Simulation summary

Formula  Symmetry  Functional  Result
SnF4(001) (I4/mmm) grown on SiC2N4(100) (Pn-3m)  -  r²SCAN+rVV10  W_sep 0.52 J/m^2; shortest film–substrate distance 1.57 Å; interface dipole 1.28 eV
LiVMo2S6  P63/mcm  r²SCAN  G-modulus 36 GPa; modulus of elasticity 89 GPa